Within DFT (PBEsol), Mo3AlC2 (P63/mmc) (on the lattice of Mo3GaC2) is found to have a N(E) within ~0.4 eV of E$_{F}$ of 0.694 states/eV per atom, a polycrystalline shear modulus in the Voigt-Reuss-Hill approximation of 117.0 GPa, an isotropic Young's modulus in the Voigt–Reuss–Hill (VRH) scheme of 301.9 GPa, a C11 of 380.5 GPa, a C12 of 165.9 GPa and a C13 of 170.1 GPa. Holes in BaSb$_{2}$ (P2$_{1}$/m, No. 11) was studied in r²SCAN + spin-orbit coupling (remark: The undoped crystal's own electrons and holes change the coefficient by 10 μV/K or more up to 10²⁰ per cm³ at 300 K, up to 10²⁰ at 600 K and up to 10²⁰ at 900 K, and the second set's often at heavier doping and lower temperature too. Those values, of which some even have their sign reversed, hang on the overlap, and on giving electrons and holes the same relaxation time. r2SCAN can close a real gap), where its 900 K Seebeck coefficient when doped to 1e+18 carriers per cubic centimeter equals -35 μV K⁻¹, its 900 K Seebeck coefficient when doped to 1e+19 carriers per cubic centimeter equals -32 μV K⁻¹ and its 900 K Seebeck coefficient when doped to 1e+21 carriers per cubic centimeter equals 44 μV K⁻¹. Ti$_{5}$Pt$_{3}$Ni$_{2}$Ge$_{5}$ (C2, No. 5) was studied in HSE12, where its calculated smallest direct gap equals 1.403 eV. Within DFT (r2SCAN), beta-LaNiSb$_{3}$ is found to have a main component V$_{zz}$ of the EFG tensor at Ni of 1.31 ×10²¹ V/m², a η of the EFG at Ni of 0.91, a Ni quadrupolar coupling magnitude of 5.12 MHz and a max. NQR freq. (Ni) of 2.89 MHz. Within DFT (r2SCAN), a (11$\bar{2}$0)-oriented surface of Au$_{4}$In$_{2}$Sb (R$\bar{3}$m, No. 166) (7.2 Å film) is found to have a N(E) within ~0.2 eV of E$_{F}$ of 0.319 states/eV per atom. Within PET-OMat-S+D3(BJ) (machine-learned potential), SbS (P$\bar{3}$m1, No. 164) (+1.5% shear strain between [11-20] and [0001]) is found to have a lowest zone-centre optic mode frequency (negative when imaginary) of 17.89 1/cm. PbFe2(AsO4)2(OH)2 (C2/m) was studied in r²SCAN+U, where its centroid of the Pb-projected phonon DOS equals 63 1/cm, its centroid of the Fe-projected phonon DOS equals 238 1/cm, its centroid of the H-projected phonon DOS equals 1642 1/cm, its centroid of the As-projected phonon DOS equals 323 1/cm and its centroid of the O-projected phonon DOS equals 444 1/cm. Y$_{2}$PdPt$_{3}$Ge$_{4}$ (P$\bar{4}$m2, No. 115) was studied in DFT (r2SCAN), where its shear modulus of elasticity equals 32.0 GPa, its tensile modulus equals 89.2 GPa, its Poisson's ratio ν equals 0.40, its density equals 10.5 g/cm3, its B equals 141 GPa and its elastic anisotropy (universal index) equals 0.81. Within DFT (r2SCAN), Pb$_{2}$NbO$_{2}$(SeO$_{3}$)$_{2}$Cl (P2$_{1}$, No. 4) is found to have a formation energy of -1.6 eV per atom. Within HISS, a (11$\bar{2}$0)-oriented surface of Ta$_{3}$Cu$_{2}$Al$_{3}$ (P3m1, No. 156) (8.7 Å film) (remark: doubtful: it includes the strain energy of another functional's geometry) is found to have a γ$_{surf}$ of 1.9 J/m2. Li$_{2}$Mn$_{2}$Si$_{4}$O$_{11}$ (P$\bar{1}$, No. 2) was studied in r²SCAN+U, where its mean Bader effective charge Q$_{B}$ of Li equals 0.92 e, its mean Bader effective charge Q$_{B}$ of Mn equals 1.57 e, its mean Bader effective charge Q$_{B}$ of Si equals 3.33 e and its mean Bader effective charge Q$_{B}$ of O equals -1.66 e. La2Au5Al5 (Pmmm) was studied in DFT (r2SCAN), where its volume-specific absorption cross-section σ$_{abs}$/V of a small sphere in H₂O (400–700 nm) equals 18 μm²/μm³ and its volume-specific absorption cross-section σ$_{abs}$/V of a small sphere in H₂O (700–1350 nm) equals 5.2 μm²/μm³. Within DFT (r2SCAN), TiCuSn$_{2}$ (P4/nmm, No. 129) is found to have a main component V$_{zz}$ of the EFG tensor at Ti of -1.44 ×10²¹ V/m², a η of the EFG at Ti of 0.00, a Ti quadrupolar coupling magnitude of 8.58 MHz, a max. NQR freq. (Ti) of 1.84 MHz and a main component V$_{zz}$ of the EFG tensor at Cu of 0.01 ×10²¹ V/m². The (210) surface of rock-salt RbF (Fm-3m) (ending in RbF over RbF, from the bulk band edges) was studied in hybrid DFT (HSE06), where its E$_{vac}$ − E$_{CBM}$ equals -0.4 eV. NiPdPtIn (F-43m) was studied in DFT (r2SCAN), where its shortest Ni–Pt distance equals 2.70 angstrom and its shortest Pd–In distance equals 2.70 angstrom. SrMg$_{8}$Ir$_{4}$ (I4/mmm, No. 139) was studied in DFT (r2SCAN), where its main component V$_{zz}$ of the EFG tensor at Sr equals 2.70 ×10²¹ V/m², its η of the EFG at Sr equals 0.00, its Sr quadrupolar coupling magnitude equals 19.9 MHz and its max. NQR freq. (Sr) equals 3.32 MHz. W$_{2}$Rh$_{3}$Zn (P4/mmm, No. 123) was studied in hybrid DFT (HSE06), where its N(E) within ~0.4 eV of E$_{F}$ equals 0.440 states/eV per atom. Within HSE12s+SOC, Nb (Cccm, No. 66) is found to have a calculated band gap E$_{g}$ of 0.0 eV. When Nb (phase not stated) is measured, the band gap is 0 eV (a metal, no gap). Within DFT (r2SCAN), Ti$_{2}$Co$_{3}$Si (P6$_{3}$/mmc, No. 194) is found to have a shear modulus of elasticity of 99 GPa and a tensile modulus of 257 GPa. Within DFT (r2SCAN), MgIrSn$_{2}$ (Cmcm, No. 63) (remark: metallic, and in good metals electrons carry most of the heat) is found to have a B/G of 2.19, a v$_{l}$ of 4.33 km/s, a transverse sound velocity of 2.31 km/s, a Debye-averaged speed of sound of 2.58 km/s, a Debye characteristic temperature of 281 K and an amorphous limit of the lattice thermal conductivity of 0.67 W/(m K). C14H12ClCoN11 (P21) was studied in r²SCAN+rVV10, where its E above hull equals 184 meV per atom, its atomisation energy per atom equals 5.05 eV per atom and its density equals 1.77 g/cm3. Within hybrid DFT (HSE06), Be substituting for Al in AlN (F$\bar{4}$3m, No. 216) (remark: further charges may be stable) is found to have a (0/-) charge transition level above the VBM of 1.24 eV and a (0/-) charge transition level below the CBM of 3.32 eV. N on O's site next to interstitial H in rutile GeO2 (P42/mnm) was studied in PBE0, where its E$_{bind}$ ((N$_{O}$-H$_{i}$)$^{+}$ formed from N$_{O}^{0}$ + H$_{i}^{+}$, positive if bound) equals 0.08 eV and its E$_{bind}$ ((N$_{O}$-H$_{i}$)$^{0}$ formed from N$_{O}^{-}$ + H$_{i}^{+}$, positive if bound) equals 1.93 eV. Within r²SCAN+rVV10, Tl$_{2}$PbHfS$_{4}$ (C2/c, No. 15) is found to have a phonon contribution to the Helmholtz free energy (T = 50 K) of 24 meV per atom, a phonon contribution to the Helmholtz free energy (T = 100 K) of 16 meV per atom, a phonon contribution to the Helmholtz free energy (T = 200 K) of -11 meV per atom, a phonon contribution to the Helmholtz free energy (T = 298 K) of -50 meV per atom, a phonon contribution to the Helmholtz free energy (T = 600 K) of -212 meV per atom and a phonon contribution to the Helmholtz free energy (T = 1000 K) of -487 meV per atom.